Calculated properties

Li$_4$DyTm$_3$S$_8$ (No. 166) | r2SCAN | energy above the convex hull: 1 meV atom⁻¹ | mass density: 4.98 g cm⁻³